According to r2SCAN, CaPdAuBi [F-43m, #216] has an ε1 at 633 nm of -9.1 and an ε″(633 nm) of 15. At the r2SCAN level, Ba₃CaSi₂ [Ibam, #72] (600 K) shows a lattice thermal conductivity along the a axis of 0.45 W/mK, a phonon thermal conductivity along b of 0.55 W/mK and a LTC along the c-axis of 0.74 W/mK. According to r2SCAN+rVV10, orthorhombic Pt₃Ge₂(001) on an orthorhombic FeP₂(010) substrate has a minimum distance across the interface d_min of 2.27 angstrom and a potential step due to the interface dipole of -0.34 eV. According to r2SCAN+rVV10 with HSE06 band edges, a tetragonal InGaP₂(112) [zincblende (110)]/cubic Cu₃NbSe₄(110) heterostructure has a VBO (InGaP₂ relative to Cu₃NbSe₄) of 0.0219 eV and a CBO (InGaP₂ relative to Cu₃NbSe₄) of -0.346 eV. According to r2SCAN, FeIr₂Cu [C2/m, #12] has an average QTAIM charge of Fe of 0.74 e, an average QTAIM charge of Ir of -0.47 e and an average QTAIM charge of Cu of 0.20 e. At the r2SCAN level, La2RuIr3P4 [P-4m2] shows a mean atoms-in-molecules (AIM) basin volume for La of 19.1 Å3, a mean atoms-in-molecules (AIM) basin volume for Ru of 16.7 Å3, a mean atoms-in-molecules (AIM) basin volume for Ir of 18.9 Å3 and a mean atoms-in-molecules (AIM) basin volume for P of 14.6 Å3. According to r2SCAN, Zr2Ta4Ga3C3 [C2/c] has a Zr 4d contribution to N(EF) in states per eV per Zr atom of 0.39, a Ta 5d contribution to N(EF) in states per eV per Ta atom of 0.45, a Ga 4s contribution to N(EF) in states per eV per Ga atom of 0.017, a Ga 4p contribution to N(EF) in states per eV per Ga atom of 0.14 and a C 2p contribution to N(EF) in states per eV per C atom of 0.059. At the HSE06 level, the C₇H₃NO₄Pb (10-1) surface [P2₁/c, #14] (terminated by H (out of OH₂), with O (out of CO), CH, C, O, a half layer of Pb₂C₄, O, C (out of CO), C, OH (out of OH₂) and N beneath, from the bulk band edges) shows a surface ionisation energy of 6.81 eV. According to r2SCAN, anticotunnite Li₂S (300 K) has a frequency below which phonons contribute 50% of κL in 100 nm grains of 87 1/cm and a frequency below which phonons contribute 90% of κL in 100 nm grains of 243 1/cm. According to HSE06, MoWO₃ [R3c, #161] has a G_Hill of 193.3 GPa, a Young's modulus (Voigt–Reuss–Hill average) of 482.7 GPa, a highest zone-center phonon frequency of the computed cell of 757.6 1/cm, an E_mix (ref. Mo₂O₃ and W₂O₃, both R-3c) of -16.55 meV/atom, a νH of 0.248 and an isotropic aggregate VP of 7.406 km s⁻¹. At the r2SCAN+U level, Cr2NbV3(PO4)6 [P1] shows a modulus of rigidity of 54.6 GPa, a Young's modulus of 144 GPa, a Poisson coefficient of 0.32, a density ρ of 3.40 g/cm^3, a bulk modulus under hydrostatic loading of 133 GPa and an A^U of 0.18. At the r2SCAN+rVV10 level, hexagonal close-packed Ar shows a convex hull distance ΔE_hull of 0.0 meV/atom, a cohesion energy of 0.11 eV atom⁻¹ and a density ρ of 1.90 g/cm^3. When Ar (fcc, Fm-3m) is measured, the cohesive energy is 0.08 eV per atom. When Ar (solid, Fm-3m) is measured, the density is 1.77 g/cm³ (solid). According to HSE06, as a correction to r2SCAN+rVV10, the (001) surface of V2F9 [P21/c] has a HSE06 depth of the valence band maximum below the vacuum level of 10.64 eV and an electron affinity χ of the lowest-energy surface calculated with HSE06 of 6.61 eV. At the r2SCAN level, CuS [F-43m, #216] shows a CIELAB lightness L* of 90, a CIELAB a* of -5, a b* coordinate in CIELAB colour space of 66 and a colour coordinate C* (CIELAB) of 66. According to r2SCAN, Cr₃Rh₃S₈ [P-1, #2] has a maximum spin moment within an atomic sphere of 2.93 Bohr magnetons. According to r2SCAN, VPt₇ [I4/mmm, #139] has an average QTAIM charge of V of 1.44 e and an average QTAIM charge of Pt of -0.21 e. At the r2SCAN level, La₂ZnIn₃ [Pmm2, #25] shows a Vzz(Zn) of 4.54 ×10²¹ V/m², an EFG asymmetry parameter η at the Zn site of 0.11, a Zn NQCC (absolute value) of 13.4 MHz and a highest zero-field quadrupole resonance frequency of the Zn nuclei of 4.01 MHz. At the r2SCANh level, half-Heusler ScAuSn [F-43m, #216] shows a ΔEf of -0.88 eV atom⁻¹. According to r2SCAN, SrRh₂SiAs [I4mm, #107] has an elastic stiffness C11 of 189 GPa, an elastic stiffness C12 of 62.3 GPa, an elastic stiffness C13 of 56.3 GPa, an elastic stiffness C33 of 74.6 GPa, an elastic stiffness C44 of 67.5 GPa and an elastic stiffness C66 of 80.0 GPa. At the r2SCAN+rVV10 shifted to the HSE06 gap level, Cs2H2Cl3F [Fmm2] shows a refractive index n (λ → ∞) of 1.58, an electronic part of the relative permittivity (εel) of 2.49, a real part of the complex refractive index at 589 nm of 1.59, a Δn(λ → ∞) of 0.083, a Δn(589 nm) of 0.088 and a Vd of 52. At the r2SCAN+rVV10 level, Al₂SbTe₄ [P4/nnc, #126] shows a maximum phonon frequency of 372 1/cm, a first moment of the normalized phonon density of states of 148 1/cm, a Debye characteristic temperature from the first moment of the phonon spectrum of 283 K, a largest gap in the vibrational density of states (VDOS) of 111 1/cm, a zero-point energy of 27.5 meV/atom and a specific isochoric heat capacity cv at T = 298 K of 0.240 J g⁻¹ K⁻¹. According to r2SCAN, the (F(O)–V(O)) defect complex in HfSiO₄ [I4₁/amd, #141] (remark: the host may rearrange around F_O(-1)) has a pairing energy for F(O)′ + V(O)× -> (F(O)–V(O))′ (energy cost of separating the pair) of 0.26 eV, a pairing energy for F(O)′ + V(O)′ -> (F(O)–V(O))′′ (energy cost of separating the pair) of 0.45 eV and a pairing energy for F(O)′ + V(O)′′ -> (F(O)–V(O))′′′ (energy cost of separating the pair) of 0.06 eV. According to r2SCAN, MgZr₃ [P4/mmm, #123] has an elastic stiffness C11 of 136 GPa, an elastic stiffness C12 of 33.1 GPa, an elastic stiffness C13 of 61.3 GPa, an elastic stiffness C33 of 92.4 GPa, an elastic stiffness C44 of 59.4 GPa and an elastic stiffness C66 of 20.9 GPa. At the r2SCAN+rVV10 level, cubic SrTiO₃(110) on a cubic GaP(110) substrate shows a work of separation of 1.24 J m⁻², a minimum distance across the interface d_min of 1.98 angstrom and a potential step due to the interface dipole of -1.51 eV.